{"compound": "AuTeCl", "space_group": "P-3", "method": "r²SCAN+D4", "exfoliation energy [meV/Å²]": 14.3}
{"compound": "MgH6C2O6S2", "space_group": "P-3", "system": "orbitals: C H Mg O S", "method": "r²SCAN+rVV10", "exfoliation energy [meV/Å²]": 5.7, "share of C s at the top of a free layer's filled states [%]": 0.0, "share of C p at the top of a free layer's filled states [%]": 1, "share of H s at the top of a free layer's filled states [%]": 0.0, "share of Mg s at the top of a free layer's filled states [%]": 0.0, "share of O s at the top of a free layer's filled states [%]": 0.0}